First-principles data

a (0001)-oriented O<sub>2</sub>SSc<sub>2</sub> surface [P6<sub>3</sub>/mmc] was studied in r2SCAN, where its surface energy equals 0.98 J/m².